Calculated properties

At the r2SCAN level, the (100) facet of Heusler AlZrPd2 (Fm-3m) shows a surface energy of 1.88 J m-2.
According to r2SCAN+U, scaled to measurement, LaZrTaO6 (P312) (ion: Mn4+) has a Mn⁴⁺ ²E emission energy (r2SCAN+U) of 1.87 eV.
At the r2SCAN level, cubic ReO3 (Pm-3m) shows a min. optical phonon freq. at Γ (imag. as negative) of 343.2 1/cm.
At the WC level, cubic SrF2 (Fm-3m) shows an orientationally averaged effective hole mass (harmonic average) of 2.132 m_0.
According to PBE+D3(BJ), a two-dimensional crystal of ReSTe (R3m) (1 monolayer) has an energy of cleavage of 0.63 J m-2.
According to PBEsol, layered CoLiO2 ((0001)-plane biaxial strain: -0.75%) has an out-of-plane strain normal to (0001) of 0.516 %.
According to rev-vdW-DF2, Hf2ClF7 (Pm) has an atomic volume of 16.2 Å³/atom.
At the r2SCAN+rVV10 level, AgGaTeSe (I212121) shows a net spin moment of 0.00 Bohr magnetons per atom.
According to PET-OMAD-S (machine-learned potential), alpha-AlF3 (R-3c) (remark: without LO-TO splitting) has a highest phonon wavenumber at q = 0 (without LO–TO splitting) of 686 1/cm.
According to a learned potential, on a structure that the potential relaxed and DFT didn't, Be2GeB2O7 (Imm2) has an equilibrium volume V_0 from ML force field relaxation only (no DFT relaxation) of 7.98 Å³/atom, an E_f (MLIP energy and geometry, not DFT-relaxed) of -2.606 eV atom⁻¹ and a MLIP energy above competing phases (MLIP-relaxed structure, no DFT relaxation) of 75 meV/atom.
At the r2SCAN level, CaGa2F6 (R-3) shows a net spin moment of 0.00 Bohr magnetons per atom.
According to r2SCAN, Cd4Pd (Im-3m) has a crystallographic density D_x of 7.69 g/cm³, a cohesive energy (E_coh) of 1.86 eV atom⁻¹ and an electronic density of states at the Fermi level N(E_F) of 0.26 per eV per atom.
At the r2SCAN level, Zr6RuTe2 (P-62m) shows a ΔH_f of -0.66 eV atom⁻¹.
According to r2SCAN, NbRh (Pmma) has a net spin moment of 0.04 Bohr magnetons per atom.
According to r2SCAN, ScKCs2F6 (Fm-3m) has an atomic volume of 19.3 Å³/atom.
According to PBEsol, ordered Rb0.25K0.75I (Pm-3m) has a polycrystalline shear modulus in the Voigt-Reuss-Hill approximation of 5.85 GPa, a polycrystalline Young's modulus (Hill) of 15.06 GPa, a frequency of the highest optical mode at Γ in the computed cell of 97.19 1/cm, an E_mix (ref. KI and RbI, both Fm-3m) of 4.555 meV/atom, an isotropic Poisson ratio (VRH) of 0.288 and a polycrystalline longitudinal elastic wave velocity v_l of 2.440 km s⁻¹.